DFT results

compound  space group  method  result
Co2SrP2  P3221  PBEsol  unit cell volume (Z = 3) 235.4 Å³
PbMgSeTe  R3m  revPBE  unit cell volume (hexagonal axes) 345.4 Å³; number of atoms in the cell 12